| compound | symmetry | system | method | remark | result |
|---|---|---|---|---|---|
| Ti$_3$Ca$_2$O$_8$ | C2/m | interstitial Ca, in the growth that favours it most | r²SCAN with HSE06 band edges | further charges may be stable | formation energy at the VBM for charge state +2 -4.87 eV |
| V$_6$MgO$_5$F$_{19}$ | P1 | - | r²SCAN+U+rVV10 | - | E$_{hull}$ 60 meV per atom; mass density 3.34 g cm⁻³ |
| ScInGa2N4 | P3m1 | at 1.5 GPa | PBEsol | - | softest optical mode frequency at q = 0 (negative if unstable) 75.45 cm⁻¹; average lattice thermal conductivity at 300 K 47.74 W/m-K; lattice thermal conductivity κ$_⊥$ (normal to c) at 300 K 59.10 W/m-K; c-axis lattice thermal conductivity at 300 K 25.02 W/m-K; isotropic average of the lattice thermal conductivity tensor at 300 K in the absence of isotopic disorder 49.69 W/m-K |
| CoMoN2 | P63mc | - | PET-OMat-S (machine-learned potential) | - | volume 10.2 Å3/atom |
| Mo$_6$ZrRb$_8$O$_{24}$ | C2/m | - | r2SCAN | - | elastic stiffness constant C$_{11}$ 46.8 GPa; elastic stiffness constant C$_{12}$ 14.7 GPa; elastic stiffness constant C$_{13}$ 23.3 GPa; elastic stiffness constant C$_{22}$ 49.0 GPa; elastic stiffness constant C$_{23}$ 17.5 GPa; elastic stiffness constant C$_{33}$ 48.1 GPa |
| Ag3Au12Al | P4/mmm | - | r2SCAN | - | interband imaginary permittivity ε″ at 3 eV 7.9; interband imaginary permittivity ε″ at 5 eV 4.4 |
| CoSbO2Br | P21/m | - | r²SCAN+U+rVV10 | - | formation energy per atom -1.18 eV atom⁻¹ |
| ordered Cd$_{0.5}$Zn$_{0.5}$Te | I$\bar{4}$2d | N at the Te position | HSE06 | - | transition level ε(0/-) measured from the VBM 0.05 eV; transition level ε(0/-) measured down from the CBM 1.83 eV |
| Mn3Cr(PO4)6 | R3 | - | r2SCAN | - | magnetic moment 0.09 Bohr magnetons per atom |
| NiErSi$_3$ | Cmmm | - | r2SCAN | - | nearest-neighbour bond length d(Ni–Si) 2.24 Å; nearest-neighbour bond length d(Er–Si) 2.95 Å |
| HfO$_2$–largely disordered Cd$_3$Mo interface, interfacial oxygen 4.5 nm⁻² | - | - | r2SCAN | a learned potential made the glass | work function of the separated electrode 4.960 eV |
| Hf3Se4 | P63/m | - | r2SCAN | - | average partial charge on hafnium by Bader partitioning 1.68 e; average partial charge on selenium by Bader partitioning -1.26 e |